| crystal | space group | theory | result |
|---|---|---|---|
| monoclinic Sn$_{5}$Al$_{2}$Ca$_{5}$ | C2/m | r2SCAN meta-GGA | bare Drude plasma energy 2.11 eV; minimum unscreened ħω_p over polarizations 1.43 eV; lowest plasmon energy 12.72 eV; solar absorptivity of the opaque material 44 %; daylight transmittance of a 10 nm film 21 %; width of the hyperbolic region 0.03 eV |
| hexagonal Al$_{3}$PtHf$_{3}$Si$_{2}$ | P$\bar{6}$2m | r2SCAN meta-GGA | bare Drude plasma energy 3.27 eV; minimum unscreened ħω_p over polarizations 2.61 eV; lowest plasmon energy 18.27 eV; solar absorptivity of the opaque material 44 %; daylight transmittance of a 10 nm film 19 %; width of the hyperbolic region 0.00 eV |
| CaCuAl3 | Pnma | r2SCAN meta-GGA | bare Drude plasma energy 4.16 eV; minimum unscreened ħω_p over polarizations 2.18 eV; lowest plasmon energy 13.98 eV; solar absorptivity of the opaque material 37 %; daylight transmittance of a 10 nm film 13 %; width of the hyperbolic region 0.00 eV |
| hexagonal InAuBa | P$\bar{6}$2m | r2SCAN meta-GGA | bare Drude plasma energy 3.48 eV; minimum unscreened ħω_p over polarizations 3.38 eV; lowest plasmon energy 9.01 eV; −ε′/ε″ (633 nm) 0.52; solar absorptivity of the opaque material 41 %; daylight transmittance of a 10 nm film 39 % |